Simulation summary

HSE06 run on tetragonal KSn2Br5 in I4/mcm, #140, (102) facet, top layer Sn, then Br, from the bulk band edges finished: surface electron affinity = 3.39 eV